Calculated properties

Formula, Space group, Method, Result
K3Al2(AsO4)3, Pna21, DFT-r2SCAN, closest As–O contact distance 1.64 Å; closest Al–O contact distance 1.74 Å; closest K–O contact distance 2.60 Å
F₄GaSn, #12, DFT-r2SCAN, closest Ga–F contact distance 1.85 Å; closest Sn–F contact distance 2.12 Å
Ge₂Ru₃Ta₂, #160, DFT-r2SCAN, closest Ru–Ge contact distance 2.55 Å; closest Ta–Ru contact distance 2.56 Å
Nb₃Ta₄V, #123, DFT-r2SCAN, closest Ta–V contact distance 2.78 Å; closest Ta–Nb contact distance 2.85 Å
CsEu(NH2)3, C2/c, DFT-r2SCAN, closest N–H contact distance 1.02 Å; closest Eu–N contact distance 2.60 Å; closest Cs–N contact distance 3.25 Å
Ag₃Al₄AuLa₂, #115, DFT-r2SCAN, closest Ag–Al contact distance 2.58 Å; closest Au–Al contact distance 2.62 Å; closest La–Ag contact distance 3.40 Å
P₂Ru₂Sr, #139, DFT-r2SCAN, closest Ru–P contact distance 2.31 Å; closest Sr–P contact distance 3.32 Å
CrCsO₈P₂, #12, r²SCAN+U, closest P–O contact distance 1.49 Å; closest Cr–O contact distance 1.85 Å; closest Cs–O contact distance 3.09 Å
Ag₂MgP₂S₆, #15, r²SCAN+rVV10, closest P–S contact distance 2.03 Å; closest Ag–S contact distance 2.47 Å; closest Mg–S contact distance 2.58 Å
CsBa2BiO5, Immm, DFT-r2SCAN, closest Bi–O contact distance 2.11 Å; closest Ba–O contact distance 2.60 Å; closest Cs–O contact distance 3.30 Å
Cl₆Li₂NaTl, #146, DFT-r2SCAN, closest Li–Cl contact distance 2.48 Å; closest Tl–Cl contact distance 2.59 Å; closest Na–Cl contact distance 2.71 Å
La2Pt7Al12, P-6, DFT-r2SCAN, closest Pt–Al contact distance 2.49 Å; closest La–Pt contact distance 3.22 Å; closest La–Al contact distance 3.25 Å
KPa₂S₃, #194, DFT-r2SCAN, closest Pa–S contact distance 2.71 Å; closest K–S contact distance 3.18 Å
Ti2Nb2GaC3, P63/mmc, DFT-r2SCAN, closest Ti–C contact distance 2.11 Å; closest Nb–C contact distance 2.23 Å; closest Ti–Ga contact distance 2.80 Å
NSbSe₂Th, #129, r²SCAN+rVV10, closest Th–N contact distance 2.34 Å; closest Sb–Se contact distance 2.54 Å
LiO₇P₂Rh, #4, DFT-r2SCAN, closest P–O contact distance 1.52 Å; closest Li–O contact distance 1.93 Å; closest Rh–O contact distance 2.01 Å
InLa₂O₇Sb, #74, DFT-r2SCAN, closest Sb–O contact distance 1.98 Å; closest In–O contact distance 2.15 Å; closest La–O contact distance 2.30 Å
AmBaCrO₆Sr, #15, r²SCAN+U, closest Cr–O contact distance 1.99 Å; closest Am–O contact distance 2.13 Å; closest Sr–O contact distance 2.62 Å; closest Ba–O contact distance 2.75 Å
Cu2TiSn, P63/mmc, DFT-r2SCAN, NN Cu–Cu separation 2.39 Å; closest Cu–Sn contact distance 2.57 Å; closest Cu–Ti contact distance 2.72 Å
NiRh2Ir, Pmmm, DFT-r2SCAN, NN Rh–Rh separation 2.58 Å; closest Ni–Ir contact distance 2.63 Å
Co₃O₈Rb₈, #12, r²SCAN+U, closest Co–O contact distance 1.71 Å; closest Rb–O contact distance 2.78 Å
AsGe₃Rh₄, #6, DFT-r2SCAN, closest Rh–As contact distance 2.45 Å; closest Rh–Ge contact distance 2.45 Å
Er₃PaS₈Tl₃, #166, r²SCAN+rVV10, closest Er–S contact distance 2.72 Å; closest Pa–S contact distance 2.73 Å; closest Tl–S contact distance 3.22 Å
Pd8GaSn2, Immm, DFT-r2SCAN, closest Pd–Ga contact distance 2.46 Å; closest Pd–Sn contact distance 2.71 Å; NN Pd–Pd separation 2.75 Å
CuPd3O6, R3, DFT-r2SCAN, closest Cu–O contact distance 1.99 Å; closest Pd–O contact distance 2.03 Å
C8H16N2O12Se2V2, P-1, r²SCAN+rVV10, closest N–H contact distance 1.04 Å; closest H–C contact distance 1.09 Å; closest C–O contact distance 1.24 Å; closest V–O contact distance 1.60 Å; closest O–Se contact distance 1.69 Å
O₆PbSbTi, #163, DFT-r2SCAN, closest Ti–O contact distance 1.97 Å; closest Sb–O contact distance 1.98 Å; closest Pb–O contact distance 2.38 Å
Tb5Ga3, I4/mcm, DFT-r2SCAN, NN Ga–Ga separation 2.60 Å; closest Tb–Ga contact distance 3.04 Å
BaSr5Au4, C2/m, DFT-r2SCAN, closest Sr–Au contact distance 3.21 Å; closest Ba–Au contact distance 3.39 Å
Nb₄RuV, #123, DFT-r2SCAN, closest Nb–V contact distance 2.74 Å; closest Nb–Ru contact distance 2.76 Å
Sc4P3S, Pm-3m, DFT-r2SCAN, closest Sc–P contact distance 2.64 Å; closest Sc–S contact distance 2.64 Å
IrMn₈Mo₃, #156, DFT-r2SCAN, NN Mn–Mn separation 2.32 Å; NN Mo–Mo separation 2.75 Å; closest Mo–Mn contact distance 2.78 Å; closest Mn–Ir contact distance 2.80 Å